| Compound | Space group | Theory | Remark | Result |
|---|---|---|---|---|
| Ba2H3Br | P-3m1 | r2SCAN+D3(BJ) | - | unit cell volume (Z = 1) 128.7 Å³; volume per atom 21.44 Å³ |
| rhombohedral NaGaSSe | R3m | rev-vdW-DF2 | - | unit cell volume (hexagonal axes) 490.0 Å³; number of atoms in the cell 24 |
| cubic Zr3SnH | Pm-3m | r2SCAN+SOC | - | conventional cell volume 89.93 Å³; number of atoms in the cell 5 |
| CdTiO3 | Cmc21 | GGA-PBEsol | - | cell volume V 229.0 Å³; number of formula units Z 4 |
| rhombohedral WMoN | R3m | GGA-PBE | - | unit-cell volume (hexagonal axes) 109.7 Å³; number of formula units Z 3 |
| VO2 | P21/c | r²SCAN | - | volume of the conventional unit cell 175.0 Å³; number of formula units Z 6 |
| rhombohedral Ca4HgPb2 | R-3m | PET-MAD-S 1.6 (machine-learned potential) | - | unit-cell volume (hexagonal axes) 673.0 Å³; number of formula units Z 3; volume per atom 32.05 Å³ |
| Ta6Ir5Ru3Al2 | I4mm | r²SCAN | - | unit-cell volume (32 atoms) 488.9 Å³ |
| tetragonal Hf5C4O | I4/m | r²SCAN | - | unit cell volume 247.0 Å³; number of formula units Z 2 |
| orthorhombic Ga3AlP2As2 | Fmm2 | SevenNet-0 (machine-learned potential) | - | volume of the unit cell 708.7 Å³; number of formula units Z 4 |
| orthorhombic CuMg2GaS4 | Pmn2_1 | HSE | - | unit-cell volume 333.9 Å³; number of atoms in the cell 16; volume per atom 20.87 Å³ |
| rhombohedral BaMgS2 | R-3m | PET-OMAD-S+D3(BJ) (machine-learned potential) | - | volume of the unit cell (hexagonal axes) 275.8 Å³; number of atoms in the cell 12 |
| monoclinic Mn2Al2Sb | C2/m | r²SCAN | - | unit cell volume 174.6 Å³; number of formula units Z 2; volume per atom 17.46 Å³ |
| monoclinic B2F4 (diboron tetrafluoride) | P2_1/c | r2SCAN+rVV10 | - | cell volume V 149.2 Å³; number of atoms in the cell 12 |
| cubic Ni2AuIn | Fm-3m | r²SCAN | - | unit cell volume 230.1 Å³; number of atoms in the cell 16 |
| TiGe2O6 | C222 | GGA-PBE | - | volume of the unit cell 325.9 Å³; number of formula units Z 2 |
| tetragonal NaCdAuO2 | I4mm | r2SCAN+rVV10 | - | cell volume 140.4 Å³; number of atoms in the cell 10 |
| monoclinic KV2(PO4)3 | Cc | r2SCAN+U | - | unit cell volume (Z = 4) 919.4 Å³ |
| tetragonal Mn3GeC | I4/mcm | GGA-PBEsol | doubtful | unit-cell volume 212.7 Å³; number of formula units Z 4 |
| tetragonal Pd2Au7In3 | P4/mmm | r²SCAN | - | unit cell volume (12 atoms) 213.4 Å³ |
| monoclinic RuAsTe | P2_1/c | r2SCAN+rVV10 | - | cell volume 236.8 Å³; number of atoms in the cell 12 |
| cubic Be3As2 (beryllium arsenide) | Ia-3 | r²SCAN | - | unit cell volume 1190 Å³; number of atoms in the cell 80 |
| tetragonal La2FeAlO6 | P4/mmm | SevenNet-l3i5 (machine-learned potential) | - | unit cell volume (Z = 1) 115.7 Å³ |
| Mo4CP | I422 | r2SCAN+rVV10 | - | unit cell volume (Z = 2) 154.7 Å³ |